When trigonal Cm₂CBr₂ (space group P3̄m1) is calculated with r2SCAN+rVV10, the formation energy with spin-orbit coupling is -1.314 eV/atom and the states at Fermi level with spin-orbit coupling is 0.07 per eV per atom.